Calculations on a fcc Pd(110)/cubic BP(110) junction with r2SCAN+rVV10 (remark: this method failed a lab check: work of separation) yield a W_sep of 3.00 J/m².
With r2SCAN+rVV10, we obtain for P21/m TiS3(001) on R-3m SrZrN2(10-14) a W_sep of 0.646 J/m², a shortest distance across the interface of 3.01 Å and a potential step due to the interface dipole of 1.77 eV.
With r2SCAN+rVV10, we obtain for a rhombohedral AlF3(10-14)/orthorhombic BaTiO3(010) junction a W_sep of 1.34 J/m², a shortest distance across the interface of 1.82 Å and a potential step due to the interface dipole of 3.23 eV.
With r2SCAN+rVV10, we obtain for a tetragonal BiOCl(001)/cubic GaP(110) junction, lattice match 2 a W_sep of 0.193 J/m², a shortest distance across the interface of 3.39 Å and a potential step due to the interface dipole of -0.0956 eV.
With r2SCAN+rVV10, we obtain for a cubic Mg3NF3(100)/trigonal CaMg2N2(0001) junction a W_sep of 1.11 J/m², a shortest distance across the interface of 1.99 Å and a potential step due to the interface dipole of -0.168 eV.
Calculations on a trigonal InSiTe3(0001)/hexagonal SrIn2P2(0001) junction with r2SCAN+rVV10 yield a W_sep of 0.853 J/m², a shortest distance across the interface of 3.30 Å and a potential step due to the interface dipole of 0.463 eV.
With r2SCAN+rVV10, we obtain for a hexagonal LaZn5(0001)/trigonal CaI2(0001) junction (remark: this method failed a lab check: work of separation) a W_sep of 0.259 J/m².
With r2SCAN+rVV10, we obtain for P42/mnm MgF2(101) on P21/c La2Si2O7(001) a W_sep of 1.17 J/m², a shortest distance across the interface of 1.99 Å and a potential step due to the interface dipole of 0.98 eV.